orthorhombic Nb2V2CoNi (Amm2, #38) | r²SCAN | total magnetization per formula unit 0.00 Bohr magnetons
rhombohedral K4MgTe3O12 (R-3m, #166) | r²SCAN | total spin moment per formula unit 0.00 μB
monoclinic Ca(OH)F (P21/m, #11) | PBE0 | net magnetic moment 0.00 μB/formula unit
rhombohedral MgCrH6 (R-3, #148) | r²SCAN (remark: another spin order may be lower) | magnetic moment 2.28 μB/formula unit
CuAlSn2P4 (Pc) | r2SCAN+rVV10 | net magnetic moment 0.00 μB per formula unit
rhombohedral CoMnIn2O6 (R3, #146) | r2SCAN+U | magnetic moment 6.0 μB/formula unit
K5Ni2O6 (Cm) | r²SCAN | magnetic moment 1.00 μB per formula unit
hexagonal Sr2EuGa6 (P6/mmm, #191) | r²SCAN | net moment 7.02 μB/formula unit